First-principles data

crystal, symmetry, system, method, remark, result, measured
RbZr2N3, P-3m1, "temperature: 300, bands: hse06, carriers: electrons, doping: 19", strained cells' stresses (r2SCAN), -, longitudinal modulus used as AMSET input 242 GPa, -
MnFe7, "I4/mmm, tetragonal", +5.4% shear strain between [100] and [001], GGA-PBEsol, -, D(E) averaged from about 0.2 eV below to about 0.2 eV above E_F 0.999 states/eV per atom; spin polarization near the Fermi level 42.62 %; maximum local spin moment 2.253 Bohr magnetons; E_strain 14.39 meV/atom; τ_shear 7.868 GPa, -
BaZn2(PO4)2, P21/c, -, r²SCAN, -, average on-site force constant of Ba 92 N/m; average on-site force constant of Zn 194 N/m; average on-site force constant of P 1011 N/m; average on-site force constant of O 341 N/m, -
MgAlCrS4, Imma, -, r²SCAN, -, maximum spin moment within an atomic sphere 2.77 Bohr magnetons; energy of the lowest competing magnetic order relative to the lowest altermagnetic order -18 meV per magnetic atom, -
DyCr2Si2, I4/mmm, "(101) surface, ending in half a plane of Dy over Cr", r²SCAN, 4f moments left out, on-site magnetic moment μ of the outermost Cr atoms 3.32 Bohr magnetons, -
Co2CuGe2, "Pmma, orthorhombic", -, r²SCAN, -, maximum atomic magnetic moment μ_max 0.76 Bohr magnetons; magnetisation μ_0M 0.16 T; abs((N_↑ − N_↓)/(N_↑ + N_↓)) at E_F 0.00 %; magnetic energy difference ΔE = E_other − E_FM (lowest-energy other order) 8 meV per magnetic atom, -
NaAgPdSe2, "Cmc21, orthorhombic", -, r2SCAN shifted to the HSE06 gap, -, static refractive index n(0) 3.37; electronic dielectric constant 11.4; index of refraction at 589 nm 3.84; long-wavelength birefringence 0.517; refractive-index anisotropy at 589 nm 1.103; direct-transition absorption onset at α = 1 × 10⁴ cm⁻¹ 1.41 eV, -
B2 LuIr, -, -, optB88-vdW, -, Ir spin moment 0.00 Bohr magnetons, -
Ba4OF6, "P42/nmc, tetragonal", -, r²SCAN, -, shear modulus μ 20.8 GPa; tensile modulus 55.5 GPa; Poisson ratio (ν) 0.34; ρ 4.76 g cm⁻³; B 56.6 GPa; universal anisotropy index (5G_V/G_R + K_V/K_R − 6) 0.10, -
MoxW1−xTe2 (x = 0.25)/tungsten diselenide van der Waals heterostructure, -, -, r2SCAN+rVV10 with HSE06 band edges, this method failed a lab check: barrier for holes, VBM of the bottom layer relative to the top layer -0.382 eV, -
C13H16N4O3, P-1, -, r2SCAN+rVV10, -, C 2p electron count per atom (filled states) 2.6; occupied C 2p band centre relative to the VBM -5.28 eV; H 1s electron count per atom (filled states) 0.6; occupied H 1s band centre relative to the VBM -5.60 eV; O 2p electron count per atom (filled states) 4.3; occupied O 2p band centre relative to the VBM -4.81 eV, -
18H-silicon carbide, "P3m1, trigonal", -, r²SCAN, -, frequency of the most intense Raman mode 787 cm⁻¹; strongest Raman peak area as % of total spectral area 34; scattering efficiency of the strongest Raman line 53 ×10⁻⁹ per cm per sr; total Raman scattering efficiency 160 ×10⁻⁹ per cm per sr; average high-frequency dielectric constant ε_∞ 6.62, SiC (phase not stated): electronic permittivity = 6.52 (300 K)